DFT results

1. rhombohedral manganese ferrite in R3̄m, rhombohedral: derived from the RPA on the spins' coupling (on r2SCAN+U's orbitals) energy gain of the best antiparallel spin arrangement over parallel alignment in the random phase approximation 315 meV per magnetic atom